Simulation summary

La5Ge8 (Fdd2) by HSE06 hybrid DFT → magnetic moment per formula unit 0.00 μB
La2CdSe4 (I-42d) by r2SCAN+rVV10 → net magnetic moment 0.00 μB/formula unit
stannite Cu2ZnSiTe4 (I-42m) by r2SCAN meta-GGA → total magnetic moment per formula unit 0.00 μB
NaCaSb (Pnma) by HSE06+D3 → net moment 0.00 μB/formula unit
BiCuS2 (C2/m, monoclinic) by r2SCAN+D4 → magnetic moment per formula unit 0.00 μB
TlNbO3 (R-3, rhombohedral) by DFT (PBEsol) → total spin moment 0.00 μB per formula unit
K4Li2Y3H10 (I4/mmm) by DFT (PBE) → net magnetic moment 0.00 μB per formula unit
Fe3CoPdNi (P4mm, tetragonal) by DFT (PBE) (remark: another spin order may be lower) → magnetic moment 10.84 μB/formula unit
Ba3RhSe5 (P4/mbm, tetragonal) by r2SCAN meta-GGA → magnetic moment per formula unit 0.00 μB
NbNi5Pt6 (Cmmm) by r2SCAN meta-GGA → magnetic moment 4.58 μB/formula unit
RbLi2YF6 (Pmc2_1, orthorhombic) by r2SCAN meta-GGA → magnetic moment 0.00 μB/formula unit
Cs5Mn2FeO6 (I-42d) by r2SCAN meta-GGA (remark: another spin order may be lower) → total magnetic moment 5.00 μB/formula unit
In2TeSe4 (I4/m, tetragonal) by r2SCAN+rVV10 → magnetic moment per formula unit 0.00 μB
Zr3O3N2 (P-1, triclinic) by DFT (PBEsol) → total spin moment 0.00 μB per formula unit
CaNiSi2O6 clinopyroxene by r2SCAN meta-GGA → total spin moment 0.00 μB per formula unit
SrRhF7 (P-1) by r2SCAN meta-GGA → total magnetic moment 0.00 μB/formula unit